C10H10Br2N2 (space group P-1, #2) / HSE06+D3(BJ) / unit cell volume: 278.8 Å³ / number of atoms in the cell: 24
FeCo4Ga3 (space group R-3m) / MACE-MPA-0 (machine-learned potential) / unit cell volume (hexagonal axes): 285.7 Å³ / number of formula units Z: 3
LiPbAuSe2 (space group P2/c, #13) / r2SCAN+rVV10 / volume of the conventional unit cell: 244.0 Å³ / number of atoms in the cell: 10 / volume per atom: 24.40 Å³
BaPdSb2 (space group Cmcm, #63) / HISS / cell volume V (Z = 4): 446.5 Å³
Y3Ir2Zn (space group P4/mmm, #123) / r2SCAN+D3(BJ)-ATM / conventional cell volume (Z = 1): 123.2 Å³
CsPt2Te3 (space group R-3m, #166) / r²SCAN / unit cell volume (hexagonal axes): 1220 Å³ / number of formula units Z: 6
In3GaSb3As (space group Amm2) / GGA-PBE / volume of the unit cell (16 atoms): 537.7 Å³
InGaSbAs (space group Cm, #8) / r²SCAN / conventional cell volume: 459.7 Å³ / number of atoms in the cell: 16
AlCrO3 (space group R-3) / r2SCAN+U / cell volume V (hexagonal axes): 273.6 Å³ / number of formula units Z: 6 / volume per atom: 9.120 Å³
Ca2TiTaO6 (space group I4/m, #87) / MACE-MPA-0 (machine-learned potential) / unit cell volume (Z = 2): 243.4 Å³
Ta5Nb (space group Pmm2, #25) / PET-OMAD-S (machine-learned potential) / unit cell volume (6 atoms): 107.7 Å³
LiMnFeF6 (space group R3, #146) / r2SCAN+U / unit cell volume (hexagonal axes, 27 atoms): 325.1 Å³
Mg3HgTe4 (space group P-43m, #215) / r²SCAN / unit-cell volume: 272.9 Å³ / number of formula units Z: 1
K2Li2TiSe4 (space group C222, #21) / LDA / unit cell volume: 438.4 Å³ / number of atoms in the cell: 18
WO2Cl2 (space group Pmn2_1, #31) / r²SCAN / unit cell volume (Z = 2): 216.5 Å³
In2SeS (space group R3m, #160) / LDA / volume of the conventional unit cell (hexagonal axes): 313.7 Å³ / number of formula units Z: 3
ZnGa2SiAs4 (space group I-42m, #121) / HISS / unit cell volume (Z = 2): 349.8 Å³
LiEuAs2O7 (space group P1, #1) / r²SCAN / volume of the conventional unit cell: 159.3 Å³ / number of atoms in the cell: 11
InGa4Sb5 (space group Imm2, #44) / GAM / unit-cell volume: 657.3 Å³ / number of atoms in the cell: 20 / volume per atom: 32.87 Å³
NaAgGaAlO4 (space group I-4, #82) / r²SCAN / unit-cell volume (Z = 2): 205.7 Å³ / volume per atom: 12.86 Å³
InBi (space group R-3m, #166) / PET-OMat-S (machine-learned potential) / cell volume (hexagonal axes): 182.7 Å³ / number of formula units Z: 3
LiFe3Ni3P4 (space group P-6m2) / r²SCAN / unit cell volume: 130.3 Å³ / number of atoms in the cell: 11
YSe2 (space group P4/nmm, #129) / r²SCAN / cell volume V (6 atoms): 137.6 Å³ / volume per atom: 22.94 Å³
Y2InBi3 (space group P-3m1, #164) / r²SCAN / volume of the conventional unit cell: 189.6 Å³ / number of atoms in the cell: 6
LaMoN2 (space group P4/mmm) / PET-OMAD-S (machine-learned potential) / unit cell volume (4 atoms): 56.72 Å³
Ti2ZnIn (space group P4/mmm, #123) / r²SCAN / conventional cell volume: 69.44 Å³ / number of atoms in the cell: 4
Sc2RuAl3 (space group P6_3/mmc, #194) / r²SCAN / conventional cell volume: 205.8 Å³ / number of formula units Z: 2
ZrPt (space group Cmcm) / SCAN / unit cell volume: 151.1 Å³ / number of formula units Z: 4
RbLiH2Br2Cl2 (space group C2, #5) / AM05 / cell volume V (16 atoms): 431.6 Å³
GaVSn2 (space group R3m) / rev-vdW-DF2 / conventional cell volume (hexagonal axes, Z = 3): 252.5 Å³
K4Na12In4GeTe12 (space group I23) / r²SCAN / cell volume V (Z = 2): 2141 Å³ / volume per atom: 32.44 Å³
TiZn2 (space group Fd-3m, #227) / LDA / conventional cell volume: 334.2 Å³ / number of atoms in the cell: 24